DFT results

At the r²SCAN level, the Tm-Mg-Zn compound TmMgZn2 (space group Fm-3m, no. 225) shows a formation enthalpy of -0.36 eV/atom.
At the r²SCAN+rVV10 level, RbC6F (space group P-3m1) shows a theoretical density of 2.87 g/cm3, an energy relative to the most stable decomposition products of 69 meV/atom, a cohesive energy of 6.66 eV/atom and a density of states at the Fermi level of 0.00 per eV per atom.
At the r²SCAN level, the zirconium titanium niobium nitride ZrTi2NbN4 (space group P4mm, no. 99) shows a cell volume per atom of 10.5 Å^3/atom.
At the MACE-MPA-0 (machine-learned potential) level, Ta3Nb3C4N2 (space group Pm) shows a bulk modulus K of 268 GPa.